Calculated properties

Li2MnF4 [C2/m, no. 12]; r2SCAN+U; total spin moment: 0.00 μB per formula unit
erbium trichloride [C2/m, no. 12]; vdW-DF3-opt2 (remark: 4f moments left out); magnetic moment: 0.00 μB/formula unit
GaCr3VTe8 [R3m, no. 160]; r2SCAN+rVV10; total magnetization per formula unit: 9.98 μ_B
GdY3Au4 [Im-3m, no. 229]; r2SCAN meta-GGA; magnetic moment: 7.10 μB/formula unit
CuGa5Te8 [C2, no. 5]; r2SCAN+rVV10; magnetic moment: 0.00 μB/formula unit
Sr2La2O5 [Cmce, no. 64]; PBE0; total spin moment: 0.00 μB per formula unit
Cr8O21 [P1, no. 1]; r2SCAN+U; total magnetic moment: 0.00 μB/formula unit
Tl2AlCr2S6 [C2/m, no. 12]; r2SCAN meta-GGA; total magnetization per formula unit: 5.37 μ_B
Ba3La2Sb4 [P41, no. 76]; r2SCAN meta-GGA; magnetic moment: 0.00 μB per formula unit
Ni3Os2Ir4 [P4/mmm, no. 123]; r2SCAN meta-GGA; total magnetic moment per formula unit: 1.31 μB
neodymium oxide bromide [P4/nmm, no. 129]; r2SCAN+rVV10 (remark: 4f moments left out); total magnetic moment per formula unit: 0.00 μB
Ba3MnNb2O9 [P-3m1]; r2SCAN+U; magnetic moment per formula unit: 0.00 μB
K2Ni3S2 [R-3m, no. 166]; r2SCAN meta-GGA; magnetic moment: 2.00 μB/formula unit
TiTaCd2 [P4/mmm, no. 123]; HISS (remark: another spin order may be lower); net moment: 1.08 μB/formula unit
NaMnH3 [R-3m, no. 166]; r2SCAN meta-GGA; magnetic moment: 0.00 μB/formula unit
chalcopyrite-type zinc germanium diphosphide; r2SCAN meta-GGA; total magnetic moment per formula unit: 0.00 μB
Fe2UI8 [C2/m, no. 12]; r2SCAN+U+rVV10; magnetic moment: 0.00 μB per formula unit
Cu3PSe2S2 [Pmn21, no. 31]; r2SCAN+rVV10; total magnetic moment: 0.00 μB per formula unit
Rh2Fe3 [I4/mmm, no. 139]; SOGGA; net moment per formula unit: 10.71 μB
RhBiSb [P21/c, no. 14]; r2SCAN+rVV10; total magnetic moment: 0.00 μB/formula unit
CaLaN3 [Cm, no. 8]; r2SCAN meta-GGA; total magnetic moment: 0.00 μB per formula unit
stannous iodide [Pnma, no. 62]; optB88-vdW; total magnetic moment: 0.00 μB per formula unit
KGdN2H2 [R-3m, no. 166]; HSE06 hybrid DFT (remark: the magnetic order is undecided); total spin moment: 0.00 μB per formula unit
MgGaBr3 [R-3, no. 148]; vdW-DF3-opt2; total magnetization per formula unit: 0.00 μ_B